Task: estimate the r2SCAN+U, with HSE06's ε∞ result for trigonal LiMnVF6 [P321].
Answer: highest vibration at Γ, with the longitudinal shift 631 cm⁻¹